DFT results

r2SCAN predicts that tetragonal intermetallic Ta₄Ru₅In in P4/mmm has a Fermi-level DOS projected onto Ta 5d orbitals (per eV per Ta atom) of 0.88, a Fermi-level DOS projected onto Ru 4d orbitals (per eV per Ru atom) of 0.69, a Fermi-level DOS projected onto In 5s orbitals (per eV per In atom) of 0.043 and a Fermi-level DOS projected onto In 5p orbitals (per eV per In atom) of 0.069. r²SCAN+U predicts that a (101)-oriented surface of orthorhombic K₂NaFeO₃ (potassium sodium iron oxide) in Cmme (KFe-terminated, with 2 O beneath) has a m_loc of the uppermost Fe sites of 3.51 μ_B. r²SCAN with HSE06 band edges predicts that Y vacancy in YSc3O6 in P21/m (in the growth that favours it most) (remark: further charges may be stable) has a ΔHf (EF = E_VBM + Eg/2) of 1.05 eV. r²SCAN+rVV10 predicts that triclinic C₁₈H₂₂CuN₄O₆ in P1̄ has a magnetic moment of 0.02 μB per atom. r2SCAN predicts that monoclinic YPd₃P₂ (yttrium palladium phosphide) in C2/m has an average QTAIM charge of Y of 1.83 e, an average QTAIM charge of Pd of -0.25 e and an average QTAIM charge of P of -0.54 e. r²SCAN+rVV10 gives amorphous Ge₁₃Se₅₅Te₃₂ (remark: a learned potential made the glass) a mass per unit volume of 4.81 g/cm^3. r2SCAN predicts that tetragonal intermetallic Ti₃RuCu₂ in P4/mmm has an average Bader volume of Ti of 10.4 Å³, an average Bader volume of Ru of 20.3 Å³ and an average Bader volume of Cu of 17.4 Å³. r2SCAN gives TiAl3-type Pd₃Tl an average QTAIM charge of Pd of -0.15 e and an average QTAIM charge of Tl of 0.44 e. BEEF-vdW predicts that tetragonal intermetallic MnAl in P4/mmm (at 10 GPa) has a frequency of the lowest Γ-point optical mode (negative values denote imaginary frequencies) of 361.2 cm^-1. G0W0 from r²SCAN predicts that orthorhombic Hf₂O (hafnium oxide) in Pnnm has an inelastic lifetime τ of 2 eV electrons in the G0W0 approximation of 7.7 fs, a single-shot GW inelastic MFP of excited electrons at 2 eV of 3.6 nm, a single-shot GW inelastic MFP of excited electrons at 5 eV of 0.7 nm, a τh at 2 eV (G₀W₀) of 3.5 fs and a hole λ_inel (2 eV, G₀W₀) of 1.0 nm. r²SCAN+rVV10 gives trigonal CsNaTiBr₆ (cesium sodium titanium bromide) in P312 a formation energy relative to the convex hull of 83 meV per atom, an E_coh of 3.32 eV/atom and a theoretical density of 3.34 g/cm^3. HSE06 gives tetragonal Cu3 Ga3 Ge4 Hg2 Te16 in P4̄ a cell volume per atom of 31.6 Å³/atom.